Calculated properties

lanthanum orthoantimonate in No. 88 by SevenNet-l3i5+D3(BJ) (machine-learned potential) → unit cell volume 342.6 Å³, number of formula units Z 4